DFT results

| Compound | Space group | Method | Result |
|---|---|---|---|
| CaLaCoO₄ | I4mm | r2SCAN+U | V/N 12 A^3/atom |
| Ni₃Sn₄(100) covered by Ti₂AlN(0001) | - | r2SCAN+rVV10 | shortest nearest-neighbor distance across the interface 2.32 angstrom |